Calculated properties

VCuAu2 (space group P4/mmm) was studied in r²SCAN, where its unscreened plasma energy of free electrons equals 4.97 eV, its least unscreened plasma energy over polarisations equals 4.29 eV, its plasmonic quality −ε1/ε2 at 633 nm equals 0.40, its sunlight absorbed by an opaque piece equals 36 %, its daylight through a 10 nm film equals 19 % and its width of hyperbolic range equals 0.00 eV.
Within r²SCAN, rhombohedral Mg<sub>2</sub>ScNbO<sub>6</sub> (space group R3) is found to have a gap slope with pressure of 10.6 meV/GPa, a calculated gap slope with log volume of -1.77 eV, a calculated least direct gap slope with log volume of -1.50 eV and a hydrostatic bulk modulus of 168 GPa.
Within HSE, a Mo-on-W substitution (MoW) in tungsten-oxygen glass (25 at.% W and 75 at.% O) (mean over sites) (remark: this method failed its lab check; a learned potential made the glass; only 2 of 6 sites gave a value) is found to have an effective correlation energy U (charge -1) of 0.55 eV.
Within r²SCAN, triclinic La<sub>13</sub>Au<sub>2</sub> (space group P-1) is found to have a nearest neighbours (La–Au) of 3.10 Å and a nearest neighbours (La–La) of 3.39 Å.
tetragonal Y<sub>2</sub>PdZn<sub>7</sub> (space group P-4m2) was studied in r²SCAN, where its resistivity times mean free path along worst axis equals 16.8 ×10⁻¹⁶ Ω m².
Zn3O2(CO3) (space group Pbam) was studied in r2SCAN+rVV10, where its density equals 5.37 g/cm³, its energy above competing phases equals 58 meV/atom and its cohesive energy equals 4.58 eV/atom.
rhombohedral Hf<sub>2</sub>Cr<sub>3</sub>Al (space group R-3m) was studied in r²SCAN, where its states at Fermi level with spin-orbit coupling equals 0.81 per eV per atom and its cohesive energy with spin-orbit coupling equals 4.41 eV/atom.
monoclinic Mn<sub>2</sub>NbO<sub>3</sub>(PO<sub>4</sub>) (space group Cm) was studied in r2SCAN+U, where its largest spin moment within a sphere equals 4.13 μB and its best other order less best altermagnet equals -3.3 meV per magnetic atom.
Within r2SCAN+rVV10, tetragonal CuAlSe<sub>2</sub>(110) on cubic AlAs(110) (remark: this method missed its lab check) is found to have a conduction offset (film less substrate) of 0.06 eV.
orthorhombic Pd<sub>5</sub>Ga<sub>3</sub> (space group Cmmm) was studied in r²SCAN, where its states at the Fermi level equals 0.34 per eV per atom.
Within GGA-PBEsol, tetragonal TaMnNiRh (space group I-4m2) (+0.75% uniaxial strain along [001]) is found to have a density of states within about 0.4 eV of the Fermi level of 0.839 states/eV per atom, a largest spin moment on one atom of 2.369 μB, an energy relative to the unstrained cell of 0.525 meV/atom and a uniaxial stress, positive in tension of 1.898 GPa.
Within WC, K2PbSnGeS4 (space group Cm) (on the lattice of K2PbSnGeSe4) is found to have a calculated smallest direct gap of 1.172 eV.
Within r²SCAN, ScInN2 (space group P-4m2) (-0.75% uniaxial strain along [001]) is found to have an energy relative to the unstrained cell of 0.214 meV/atom and a uniaxial stress, positive in tension of -0.537 GPa.
tetragonal AgGaSiS<sub>4</sub> (space group I-4) was studied in r²SCAN, where its largest longitudinal e equals 0.24 C/m², its largest longitudinal d equals 4.7 pC/N, its largest shear d equals 8.9 pC/N, its size of hydrostatic d equals 0.0 pC/N, its largest longitudinal g equals 62.8 mV m/N and its largest thickness coupling k2 equals 1.0 %.
orthorhombic CdBeS<sub>2</sub> (space group Pmc2<sub>1</sub>) was studied in r2SCAN + SOC, where its r2SCAN gap with the coupling equals 2.70 eV.
orthorhombic ordered VW<sub>2.5</sub>Mo<sub>0.5</sub> (space group Pbam) was studied in r²SCAN, where its formation energy equals -0.09 eV per atom.